DFT results

- Pb3SnTe4 (space group R-3m): PBEsol volume of the unit cell (hexagonal axes) 788.3 Å³, number of atoms in the cell 24
- tetragonal F1 Sb1 Sr1 Zn1 (space group P4/nmm): r2SCAN volume of the unit cell (Z = 2) 174.7 Å³
- hexagonal I2 Mg1 (space group P6₃mc): rev-vdW-DF2 volume of the unit cell 205.1 Å³, number of atoms in the cell 6
- cubic Co4 Pb1 U1 (space group F4̄3m): r2SCAN volume of the unit cell 335.8 Å³, number of formula units Z 4
- layered perovskite Sr₂RuO₄: r2SCAN volume of the unit cell (Z = 2) 190.7 Å³, volume per atom 13.62 Å³
- trigonal Co1 Cu2 (space group P3̄m1): PBEsol volume of the unit cell (Z = 1) 33.00 Å³
- orthorhombic Ca1 Pb1 Sr1 (space group Pnma): PBEsol volume of the unit cell (12 atoms) 415.1 Å³, volume per atom 34.59 Å³
- YInSi2O7 (space group C2): r2SCAN volume of the unit cell 274.6 Å³, number of formula units Z 2
- triclinic F24 In9 Ta4 (space group P1̄): r2SCAN+rVV10 volume of the unit cell (Z = 1) 639.0 Å³
- trigonal Al2 As6 B1 In3 (space group P3m1): MACE-MPA-0 (machine-learned potential) volume of the unit cell 298.5 Å³, number of formula units Z 1
- tetragonal Al1 Pt2 Zn1 (space group I4/mmm): r2SCAN volume of the unit cell 113.6 Å³, number of atoms in the cell 8, volume per atom 14.20 Å³
- tetragonal Cd2 Cu1 Ga1 S4 (space group I4̄2m): HSE06 volume of the unit cell 353.6 Å³, number of formula units Z 2